When tetragonal In4BAs5 in I-4, tetragonal is calculated with r2SCAN, the volume of the unit cell is 494.5 Å³ and the number of atoms in the cell is 20. We ran r2SCAN on rhombohedral K4SeTe in R-3m, rhombohedral and found that its unit cell volume (hexagonal axes) is 749.3 Å³ and its number of atoms in the cell is 18.